Simulation summary

| formula | symmetry | system | functional | remark | result |
|---|---|---|---|---|---|
| ordered CaSn0.0625Ge0.9375N2(101) slab | I-4 | - | DFT-r2SCAN | - | surface energy σ 1.64 J/m2 |
| Si3GeTe4I4 | P1 | - | PET-OMat-S+D3(BJ) (machine-learned potential) | - | lowest zone-centre optic mode frequency (negative when imaginary) 32.35 cm⁻¹ |
| RuMoZr2 | P4/mmm | - | DFT-r2SCAN | - | spectral width of the hyperbolic regime 0.00 eV; mean imaginary part of the interband dielectric function from 800 to 2500 nm 31 |
| ordered In0.5Ga0.5BSb2 | Amm2 | - | DFT-PBEsol | - | lowest zone-centre optic mode frequency (negative when imaginary) 16.73 cm⁻¹ |
| IrRhTi2As2 | Pm | Rh vacancy, site at 0.19 0 0.56, multiplicity 1, Wyckoff letter a | DFT-HSE06 | further charges may be stable | (0/+) charge transition level above the VBM 0.99 eV; (0/+) charge transition level below the CBM 0.73 eV; (-/0) charge transition level above the VBM 1.01 eV; (-/0) charge transition level below the CBM 0.71 eV |
| baddeleyite-type ZrO2(001)/Ru(0001) interface | - | - | r2SCAN+rVV10 | this method failed a lab check: a work of adhesion's change between two substrates | work of separation 1.67 J/m2; W_adh (upper limit 2 × metal surface energy) 1.67 J/m2; Young–Dupré contact angle 119 degrees |
| Ba2DySbO6 | Fm-3m | Ba vacancy | r2SCAN with HSE06 band edges | further charges may be stable | number of unpaired spins in charge state -1 1; number of unpaired spins in charge state -2 0.00 |
| Ba3B2Se6 | C2/m | - | r2SCAN+rVV10 | - | average QTAIM charge of Ba 1.48 e; average QTAIM charge of B 0.94 e; average QTAIM charge of Se -1.05 e |
| Sr3AsN | Pm-3m | - | r2SCAN+rVV10 | - | B/G ratio 1.23; speed of sound (longitudinal) 5.00 km/s; shear sound velocity 3.12 km/s; average elastic wave velocity v_m 3.44 km/s; θ_D 346 K; κ_min 0.71 W m-1 K-1 |
| Ca2Pt3Al9 | C2/c | - | DFT-r2SCAN | - | EFG V_zz (Ca) 0.18 ×10²¹ V/m²; Ca-site field-gradient asymmetry parameter 0.71; abs(C_Q) for Ca 0.174 MHz; maximum calcium nuclear quadrupole resonance (NQR) frequency 0.035 MHz |
| Te2SeO7 | Pmn21 | - | r2SCAN+rVV10 and r2SCAN | - | C11 62.0 GPa; C12 36.1 GPa; C13 20.7 GPa; C22 53.7 GPa; C23 19.9 GPa; C33 50.2 GPa |
| CuAl(10-1) covered by Ru(10-11) | - | - | r2SCAN+rVV10 | - | work of separation 4.34 J/m2; minimum interfacial distance 2.42 Å; contact potential difference Φ(film) − Φ(substrate) 0.686 eV |
| Rh7Zn5B3 | Pmma | - | DFT-PBEsol | - | (1/ρ)(dρ/dT) at 300 K 0.38 % per K; electrical resistivity at 77 K 2.2 micro-ohm cm; resistivity of a 8 nm nanowire along the most favorable of the three axes at 300 K 15 micro-ohm cm; electronic mean free path λ at T = 300 K weighted by contribution to the current 12 nm; τ_Drude (300 K) 22 fs; electronic thermal conductivity from the Wiedemann–Franz law at 300 K 48 W m-1 K-1 |
| IrMoTi2 | Fm-3m | - | DFT (LDA) | - | DOS within ~0.2 eV of E_F 0.790 states/eV per atom; average Fermi velocity 4.115 10⁵ m/s |
| Nd2O2Se | P-3m1 | (01-11) surface | DFT-r2SCAN | - | surface energy σ 0.67 J/m2 |
| BaO(100) covered by MgO(100) | - | - | r2SCAN+rVV10 | - | work of separation 0.470 J/m2; minimum interfacial distance 2.13 Å; interface dipole potential 1.06 eV |
| InAl2TiO6 | P63/m | - | r2SCAN+U | - | ΔH_f -2.96 eV per atom |
| CaB2O2(OH)4 | C2/c | - | DFT-r2SCAN | - | magnetization M 0.00 μ_B/atom |
| Cu3PdCa2P4 | P-4m2 | - | DFT-r2SCAN | - | resistivity–mean free path product along the worst axis 24.1 ×10⁻¹⁶ Ω m² |
| V2O3F | Imma | - | r2SCAN+U | - | C11 380 GPa; C12 129 GPa; C13 139 GPa; C22 466 GPa; C23 70.5 GPa; C33 129 GPa |
| LiRuF4 | P21/c | - | DFT-r2SCAN | - | conduction-band density-of-states effective mass 15 m_e; effective density of states in the conduction band at 300 K 1.5e+21 cm⁻³; energy separation to the next conduction band of the same spin 0.00 eV; separation between the spin-up and spin-down conduction band minima 0.58 eV; hole effective mass 16 m_e; density-of-states mass m_d* for holes 20 m_e |
| C6H14Cl3N2NaO8 | P-1 | - | r2SCAN+rVV10 | - | per-atom electron population of the occupied H(1s) states 0.4; DOS-weighted average of E − E_VBM over occupied H 1s states -7.51 eV; per-atom electron population of the occupied Cl(3p) states 5.0; DOS-weighted average of E − E_VBM over occupied Cl 3p states -3.52 eV |
| ordered In0.75Ga0.25N | Cm | - | DFT-r2SCAN | - | conduction-band effective mass 0.06 m_e |
| InFeBa2O5 | Cmc21 | T = 300 K | r2SCAN+U | - | 50% quantile of the κ_L-weighted phonon frequency distribution for a 100 nm grain size 59 cm⁻¹; 90% quantile of the κ_L-weighted phonon frequency distribution for a 100 nm grain size 185 cm⁻¹ |